According to DFT-r2SCAN, lithium zinc germanate (Pc) has a crystal density of 4.16 g/cm³ and an atomization energy per atom of 4.53 eV per atom.

At the r²SCAN+D4 level, NBrCl4 (R3m) shows a crystal density of 2.51 g/cm³ and an energy above the convex hull of competing phases of 341 meV/atom.

Experiment gives Li5Sn2 (R-3m) a density of 3.54 g/cm³ (rhombohedral, from lattice constants). At the DFT-r2SCAN level, Li5Sn2 (R-3m) shows a crystal density of 3.58 g/cm³, an energy above the convex hull of competing phases of 0 meV/atom, an atomization energy per atom of 2.49 eV per atom and a density of states at the Fermi energy of 0.15 per eV per atom.

Measurements on SiC (R3m) find a density of 3.21 g/cm³ (15R) and a = 3.079 Å (15R). According to DFT-PBEsol, 15R-silicon carbide has a crystal density of 3.216 g/cm³, an average nearest-neighbor distance ⟨dNN⟩ of 1.886 Å, a lattice parameter a of 3.080 Å, a c-axis lattice parameter of 37.79 Å and a shortest distance between silicon and a neighbouring atom of 1.885 Å.

At the r²SCAN+rVV10 level, titanium nitride fluoride (Imma) shows a crystal density of 3.62 g/cm³, an energy above the convex hull of competing phases of 175 meV/atom and an atomization energy per atom of 5.93 eV per atom.

At the DFT-r2SCAN level, RbLiF2 (P4/nmm) shows a crystal density of 3.15 g/cm³ and an atomization energy per atom of 3.92 eV per atom.

According to DFT-r2SCAN, Na3H2(BH4) (Cmc21) has a crystal density of 1.14 g/cm³ and an atomization energy per atom of 2.66 eV per atom.

At the r²SCAN+rVV10 level, KLiNiC2 (Cm) shows a crystal density of 2.18 g/cm³ and an atomization energy per atom of 4.47 eV per atom.

In the lab, PbV2O6 (Pnma) shows a density of 5.88 g/cm³. According to r²SCAN+rVV10, lead metavanadate (C2/m) has a crystal density of 5.83 g/cm³, an energy above the convex hull of competing phases of 24 meV/atom and an atomization energy per atom of 5.66 eV per atom.

According to DFT-r2SCAN, O1-cobalt dioxide has a crystal density of 4.92 g/cm³ and an atomization energy per atom of 4.47 eV per atom.

According to r²SCAN+rVV10, Rb3Cu3Sb2 (R-3m) (no spin) has a crystal density of 4.74 g/cm³ and an atomization energy per atom of 2.81 eV per atom.

At the r²SCAN+U level, MnCr5O16 (P-1) shows a crystal density of 3.15 g/cm³ and an energy above the convex hull of competing phases of 40 meV/atom.

According to r²SCAN+rVV10, Sc2ICl2 (C2/m) has a crystal density of 3.71 g/cm³, an energy above the convex hull of competing phases of 42 meV/atom and an atomization energy per atom of 4.23 eV per atom.

At the DFT-PBE level, ScZnAl (R-3m) shows a crystal density of 4.32 g/cm³, an energy above the convex hull of competing phases of 7 meV/atom, an atomization energy per atom of 3.31 eV per atom and a density of states at the Fermi energy of 0.81 per eV per atom.

According to DFT-PBE, Ce3Si (Pm-3m) has a crystal density of 7.73 g/cm³, an energy above the convex hull of competing phases of 20 meV/atom, an atomization energy per atom of 4.77 eV per atom and a density of states at the Fermi energy of 2.79 per eV per atom.

According to DFT-r2SCAN, LaAgPb (P63mc) has a crystal density of 9.10 g/cm³, an energy above the convex hull of competing phases of -63 meV/atom, an atomization energy per atom of 3.82 eV per atom and a density of states at the Fermi energy of 0.07 per eV per atom.